Within DFT-r2SCAN, K2Mg2TeO6 in C2/m is found to have a total magnetic moment per atom of 0.00 μB per atom. Within DFT-r2SCAN, CoPd₃Cu₂ in P4/mmm is found to have a total magnetic moment per atom of 0.00 μB per atom. Within r2SCAN+U, KTi(SO₄)₂·H₂O in P2₁/m is found to have a total magnetic moment per atom of 0.07 μB per atom. L12 Fe₃Ga in Pm3̄m was studied in r2SCAN+SOC, where its total magnetic moment per atom equals 1.79 μB per atom. Within DFT-r2SCAN, V₅NiRh₄ in Pmmm is found to have a total magnetic moment per atom of 0.00 μB per atom. IrCo₄ in I4/mmm was studied in DFT (LDA), where its total magnetic moment per atom equals 1.08 μB per atom. ScTi₂InN in P4/mmm was studied in DFT-r2SCAN, where its total magnetic moment per atom equals 0.00 μB per atom. Within r2SCAN+rVV10, Ni₃AgN in Pm3̄m (+3% biaxial strain in the (001) plane) is found to have a total magnetic moment per atom of 0.25 μB per atom. BiTa2S7 in P-1 was studied in r2SCAN+rVV10, where its total magnetic moment per atom equals 0.00 μB per atom. ordered SnTe₀.₇₅S₀.₂₅ in P2/c was studied in r2SCAN+rVV10, where its total magnetic moment per atom equals 0.00 μB per atom. RaCu₂O₂ in I4₁/amd was studied in DFT-r2SCAN, where its total magnetic moment per atom equals 0.00 μB per atom. Ba₄Cu₂Sc₂O₉ in Fmmm was studied in r2SCAN+U, where its total magnetic moment per atom equals 0.00 μB per atom. FeMnPtAu₅ in Pmm2 was studied in DFT (LDA), where its total magnetic moment per atom equals 0.90 μB per atom. Li₂NpCl₆ in P4₂/mnm was studied in DFT-r2SCAN, where its total magnetic moment per atom equals 0.00 μB per atom. Within r2SCAN+U, Ba₂LaWO₆ in P2₁/c is found to have a total magnetic moment per atom of 0.10 μB per atom. Tl₃Fe₂Cl₉ in P3̄m1 was studied in r2SCAN+U+rVV10, where its total magnetic moment per atom equals 0.00 μB per atom.